Ge8Se7S (P-1) by r2SCAN with spin–orbit coupling (remark: The undoped crystal's own electrons and holes change the coefficient by 10 μV/K or more up to 10¹⁸ per cm³ at 900 K, and the second set's often at heavier doping and lower temperature too. Those values hang on the gap, and on giving electrons and holes the same relaxation time. r2SCAN usually makes a gap too narrow. HSE06 gives these bands a gap of 1.39 eV) → σ/τ (undoped, 600 K) 0.00028 ×10¹⁸ per Ω m s, σ/τ (undoped, 900 K) 0.017 ×10¹⁸ per Ω m s
MnCu6Al (P-6m2) by DFT-r2SCAN → ΔH$_f$ -0.10 eV/atom